## orthorhombic HfZrSi (Fmmm, orthorhombic)
r2SCAN meta-GGA results
resistivity times mean free path along worst axis: 31.5 ×10⁻¹⁶ Ω m²

## monoclinic La2PdPt (P21/m, monoclinic)
r2SCAN meta-GGA results
reflectance (450 nm): 43 %
reflectance (550 nm): 44 %
reflectance (633 nm): 48 %
reflectance (650 nm): 49 %

## rhombohedral Pd2Ni3 (R-3m, rhombohedral)
EAM (force field) results
lowest optical phonon at the zone centre (negative if imaginary): 61.43 cm⁻¹

## trigonal Yb2O2(CN2) (P-3m1, trigonal)
r2SCAN meta-GGA results
electrons per atom (filled shells, Yb 5d): 1.2
band centre from the valence band top (filled shells, Yb 5d): -3.57 eV
electrons per atom (filled shells, Yb 4f): 13
band centre from the valence band top (filled shells, Yb 4f): -1.78 eV
electrons per atom (filled shells, C 2p): 1.9
band centre from the valence band top (filled shells, C 2p): -5.03 eV

## amorphous Ta54Zr46 oxide
r2SCAN+rVV10 results
remark: a learned potential made the glass; this method failed its lab check; its conductivities tend to be low
Allen-Feldman thermal conductivity (600 K): 1.02 W/(m K)

## orthorhombic LaSnSi (Cmcm, orthorhombic), 119Sn Mössbauer spectrum
r2SCAN meta-GGA results
isomer shift against CaSnO3 or SnO2 (Sn): 2.23 mm/s
quadrupole splitting (Sn): 1.78 mm/s
field gradient Vzz (Sn): -20.6 ×10²¹ V/m²
field gradient's asymmetry (Sn): 0.51

## C20H14O2 (P-1), F on O's site
r2SCAN+rVV10 with HSE06 band edges results
remark: further charges may be stable
unpaired electrons (charge +1): 0.00
unpaired electrons (charge 0): 1

## tetragonal MgVO2 (I41/amd, tetragonal)
HSE06 hybrid DFT results
calculated band gap: 2.9 eV

## R-3 CaPdF6(11-20) on I4/mmm BaO2(001)
r2SCAN+rVV10 with HSE06 band edges results
valence offset (film less substrate): -2.58 eV
conduction offset (film less substrate): -2.00 eV

## tetragonal Cs2TaOF5 (I4mm, tetragonal)
GGA-PBEsol results
static dielectric constant: 7

## cubic Co2FeGa (111) grown on hexagonal Sc2O2S (0001)
r2SCAN+rVV10 results
shortest distance across: 1.94 Å
interface dipole: 0.38 eV

## CuGaTeS (No. 9), Tm-for-Cu substitution, in the growth that favours it most
r2SCAN with HSE06 band edges results
remark: further charges may be stable
formation energy with Fermi level at valence band top (charge +2): 1.29 eV
formation energy with Fermi level at valence band top (charge +1): 2.21 eV
formation energy with Fermi level at valence band top (charge 0): 3.02 eV